Calculated properties

At the r2SCAN level, hexagonal Ce1 P1 Pd1 (space group P6₃/mmc) shows an ε_2 at 3 eV excluding the intraband (Drude) term of 12 and an ε_2 at 5 eV excluding the intraband (Drude) term of 9.2.

At the r2SCAN+SOC level, electrons in the conduction band of monoclinic Al14 Mg3 O24 (space group Cm) shows a Seebeck coefficient at 600 K and a carrier concentration of 1e+18 cm⁻³ of -466 μV/K, a Seebeck coefficient at 600 K and a carrier concentration of 1e+19 cm⁻³ of -271 μV/K and a Seebeck coefficient at 600 K and a carrier concentration of 1e+20 cm⁻³ of -105 μV/K.

According to HISS, V_Cd⁰ in monoclinic Cd1 Mg2 O6 Sn3 (space group Cm) (supercell of 48 atoms) has a calculated widest band gap in the vicinity of the Fermi level of 1.998 eV and a calculated energy gap between occupied and unoccupied states of 0.978 eV.

According to r2SCAN+rVV10, P42/mnm SnO2(110) on Fm-3m BaF2(110) has a work of interfacial separation of 0.920 J/m2, a shortest distance across the interface of 2.02 angstrom and an interface dipole of 3.65 eV.